Calculated properties

Fe5Rh4Al in Amm2 / r²SCAN / volume of the unit cell (Z = 2): 260.8 Å³ / volume per atom: 13.04 Å³
ordered Mg0.5Zn0.5Co2S4 in F-43m / r²SCAN / volume of the unit cell (56 atoms): 902.8 Å³
lanthanum sesquiselenide (La2Se3) in Fddd / SOGGA11 / volume of the unit cell (80 atoms): 2907 Å³
CaZn2O3 in I4/mmm / SevenNet-0 (machine-learned potential) / volume of the unit cell: 138.3 Å³ / number of formula units Z: 2
α-Bi2O2(SeO3) / r2SCAN0 / volume of the unit cell (Z = 8): 1023 Å³ / volume per atom: 15.98 Å³
WIr2Co in Ama2 / HSE12s (remark: doubtful) / volume of the unit cell: 222.3 Å³ / number of atoms in the cell: 16
Cu2PSe4F in I4/mmm / r2SCAN+rVV10 / volume of the unit cell: 575.4 Å³ / number of atoms in the cell: 32
ScZr4Zn in P4/mmm / r²SCAN / volume of the unit cell (6 atoms): 132.5 Å³ / volume per atom: 22.08 Å³